DFT results

Formula & Functional & Remark & Electron barrier [eV] & Hole barrier [eV] \\
\hline
Fm-3m Pt(110) on Pnma Rb2ZnCl4(001) & r2SCAN+rVV10 with HSE06 band edges & this method failed a lab check: a barrier's change between two metals on one substrate & 2.22 & 3.74 \\